DFT results

Formula  Symmetry  Theory  Result
BaCdGeS$_4$  #40  DFT (PBEsol)  volume of the unit cell 727.2 Å³; number of atoms in the cell 28; volume per atom 25.97 Å³
BaAuCuZn  #160  DFT (PBEsol)  conventional cell volume (hexagonal axes) 279.5 Å³; number of atoms in the cell 12; volume per atom 23.29 Å³
FeRh$_2$Al$_3$  #123  PET-OMat-S (machine-learned potential)  unit cell volume 77.45 Å³; number of formula units Z 1
K$_2$Na$_2$GeO$_4$  #12  DFT (r2SCAN)  unit cell volume (Z = 2) 260.4 Å³; volume per atom 14.46 Å³
HfTi2N4  Cmcm  r2SCAN+rVV10  unit cell volume 286.2 Å³; number of formula units Z 4
MgSnBr$_6$  #148  DFT (r2SCAN)  unit-cell volume (hexagonal axes, Z = 3) 693.2 Å³
Sc$_2$GaN$_3$  #71  DFT (r2SCAN)  cell volume (Z = 2) 130.2 Å³
TiN  P-62m  SevenNet-0 (machine-learned potential)  unit cell volume 63.17 Å³; number of atoms in the cell 6
AlPO$_4$  #80  DFT (r2SCAN)  volume of the unit cell 327.4 Å³; number of atoms in the cell 24
Ba4ZrSnO8  Cmmm  DFT (r2SCAN)  conventional cell volume 466.2 Å³; number of atoms in the cell 28
Cu$_2$ZnGe$_5$P$_8$  #5  DFT (r2SCAN)  conventional cell volume (32 atoms) 618.6 Å³; volume per atom 19.33 Å³
TiP2O6F2  P-3  r2SCAN+D3(BJ)  unit-cell volume (Z = 1) 139.9 Å³